First-principles data

We ran MACE-MPA-0 (machine-learned potential) on AuBS2 (space group I-42d, tetragonal) and found that its unit cell volume (16 atoms) is 260.4 Å³.
When Sc2PS (space group C2/m) is calculated with DFT (PBEsol), the unit cell volume is 141.1 Å³, the number of formula units Z is 2 and the volume per atom is 17.63 Å³.
We ran r2SCAN meta-GGA on AlFe3 (space group P2/m, monoclinic) and found that its unit cell volume (Z = 1) is 48.88 Å³.
When ZrSrO2Se (space group P4mm, tetragonal) is calculated with DFT (PBEsol), the unit cell volume is 95.63 Å³, the number of atoms in the cell is 5 and the volume per atom is 19.13 Å³.
We ran MEAM (force field) on bcc Pb and found that its unit cell volume (2 atoms) is 55.39 Å³.
When C15 Rh2Lu is calculated with revPBE, the unit cell volume (24 atoms) is 424.6 Å³.
When Al8CoNb2 (space group P4/mmm, tetragonal) is calculated with DFT-LDA, the unit cell volume is 164.2 Å³ and the number of atoms in the cell is 11.
When Rb3CsS2 (space group P-4m2, tetragonal) is calculated with r2SCAN meta-GGA, the unit cell volume is 244.8 Å³, the number of formula units Z is 1 and the volume per atom is 40.79 Å³.
We ran r2SCAN+rVV10 on ErSm2K3S6 (space group C2/m, monoclinic) and found that its unit cell volume is 625.0 Å³ and its number of formula units Z is 2.
When Ti9Ge5Si2 (space group I-42m, tetragonal) is calculated with DFT (PBEsol), the unit cell volume is 486.7 Å³ and the number of atoms in the cell is 32.
We ran DFT-LDA on Bi2SbS3 (space group P-3m1, trigonal) and found that its unit cell volume (Z = 1) is 138.0 Å³.
When Mg2Zn2STe3 (space group Pmm2) is calculated with HSE06 hybrid DFT, the unit cell volume (8 atoms) is 228.5 Å³ and the volume per atom is 28.56 Å³.